Calculated properties

r2SCAN+U gives Cs2PuI2Br4 (C2/m, no. 12) a Pu-projected spin moment magnitude from a calculation with spin-orbit coupling of 3.88 μB.